Simulation summary

CsMgH3 [R-3m] | r2SCAN+SOC | enthalpy of formation -0.34 eV per atom
Ga5AlP4Sb2 [Pmm2] | r2SCAN meta-GGA | enthalpy of formation -0.40 eV per atom
Ba7BrClF12 [P-6, no. 174] | r2SCAN meta-GGA | enthalpy of formation -4.00 eV per atom
La5Au2Bi [I4/mcm, no. 140] | r2SCAN meta-GGA | enthalpy of formation -0.78 eV per atom
Sc4ZnC2S [P-6m2] | r2SCAN meta-GGA | enthalpy of formation -0.99 eV per atom
niobium trisulfide-I [P-1, no. 2] | r2SCAN+rVV10 | enthalpy of formation -0.95 eV per atom
MnP-type palladium monogermanide | optB86b-vdW | enthalpy of formation -0.46 eV per atom
Ag3Zn5 [Cmmm, no. 65] | r2SCAN meta-GGA | enthalpy of formation -0.01 eV per atom
Rh4CuZn3 [I4/mmm, no. 139] | r2SCAN meta-GGA | enthalpy of formation -0.28 eV per atom
Ti3BeB5 [Amm2, no. 38] | r2SCAN meta-GGA | enthalpy of formation -0.94 eV per atom
Ca3GeO [Pnma, no. 62] | r2SCAN meta-GGA | enthalpy of formation -1.74 eV per atom
NiSnSb2S6 [P21/c, no. 14], spin-unpolarized | r2SCAN+rVV10 | enthalpy of formation -0.33 eV per atom
Fe5Pd7 [C2/m, no. 12] | r2SCAN meta-GGA | enthalpy of formation -0.11 eV per atom
LaNiZnGe [R3m, no. 160] | r2SCAN meta-GGA | enthalpy of formation -0.50 eV per atom
CdGaPS [R3m, no. 160] | HSE06 hybrid DFT | enthalpy of formation -0.61 eV per atom
K3CoH6 [Pnma, no. 62] | r2SCAN meta-GGA | enthalpy of formation -0.30 eV per atom
Mg2CdBN3 [P63/mmc, no. 194] | r2SCAN meta-GGA | enthalpy of formation -0.66 eV per atom
BaCaSb [P4/nmm, no. 129] | WC | enthalpy of formation -0.94 eV per atom
KNaCa2Bi2 [P4mm] | r2SCAN+rVV10 | enthalpy of formation -0.78 eV per atom
VCuCd2 [P4/mmm] | MACE-MPA-0 (machine-learned potential) | enthalpy of formation 0.30 eV per atom
Ho2Al [Pnma, no. 62] | r2SCAN meta-GGA | enthalpy of formation -0.35 eV per atom
Sr2InAl [P4/mmm, no. 123] | r2SCAN meta-GGA | enthalpy of formation -0.32 eV per atom
LaAgF4 [P4/mmm, no. 123] | r2SCAN meta-GGA | enthalpy of formation -3.33 eV per atom
Tl2Zr(AsO4)2 [P-3] | r2SCAN meta-GGA | enthalpy of formation -1.84 eV per atom